{"compound": "diantimony trioxide", "space_group": "R-3c", "method": "r2SCAN", "volume of the unit cell (hexagonal axes, 30 atoms) [Å³]": 670.5, "volume per atom [Å³]": 22.35}
{"compound": "GeSiO4", "space_group": "P21/c", "method": "PET-MAD-S 1.6 (machine-learned potential)", "volume of the unit cell [Å³]": 102.4, "number of atoms in the cell": 12, "volume per atom [Å³]": 8.536}
{"compound": "Cs2ZrBr5Cl", "space_group": "Cm", "method": "PET-OMAD-S (machine-learned potential)", "volume of the unit cell (18 atoms) [Å³]": 610.9}
{"compound": "K2TeF6", "space_group": "P-3", "method": "r2SCAN", "volume of the unit cell [Å³]": 146.3, "number of atoms in the cell": 9}
{"compound": "wurtzite gallium(III) phosphide", "space_group": "P63mc", "method": "rMS-RPBEl", "volume of the unit cell [Å³]": 83.01, "number of formula units Z": 2, "volume per atom [Å³]": 20.75}
{"compound": "lanthanum(III) sulfide", "space_group": "Pnma", "method": "HISS", "volume of the unit cell (Z = 4) [Å³]": 500.3}
{"compound": "CoCuSn2", "space_group": "P-6m2", "method": "PBE", "volume of the unit cell (Z = 2) [Å³]": 145.4, "volume per atom [Å³]": 18.17}
{"compound": "Hf4InGaO2", "space_group": "P-6m2", "method": "HSE06", "volume of the unit cell [Å³]": 128.0, "number of formula units Z": 1}
{"compound": "RuIrTeO6", "space_group": "P21/c", "method": "r2SCAN+rVV10", "volume of the unit cell (36 atoms) [Å³]": 407.5}
{"compound": "YSn2Se4", "space_group": "Cmcm", "method": "r2SCAN+rVV10", "volume of the unit cell [Å³]": 734.7, "number of atoms in the cell": 28}
{"compound": "lead titanium oxide", "space_group": "Amm2", "method": "LDA", "volume of the unit cell (10 atoms) [Å³]": 118.8}
{"compound": "Cd4As2IF", "space_group": "I-42m", "method": "r2SCAN+rVV10", "volume of the unit cell (16 atoms) [Å³]": 429.8, "volume per atom [Å³]": 26.86}
{"compound": "Rb2MoO2S2", "space_group": "C2/c", "method": "r2SCAN+rVV10", "volume of the unit cell [Å³]": 687.1, "number of atoms in the cell": 28}
{"compound": "Cu2Ta3NbO11", "space_group": "C2/c", "method": "r2SCAN+U", "volume of the unit cell (68 atoms) [Å³]": 837.1}
{"compound": "LaPtAs", "space_group": "P-6m2", "method": "r2SCAN", "volume of the unit cell [Å³]": 67.74, "number of formula units Z": 1, "volume per atom [Å³]": 22.58}
{"compound": "MgZrPd2", "space_group": "P63/mmc", "method": "EAM (force field)", "remark": "doubtful: it relaxed to a cell whose proportions differ from the given one's by over 8%", "volume of the unit cell (8 atoms) [Å³]": 153.1}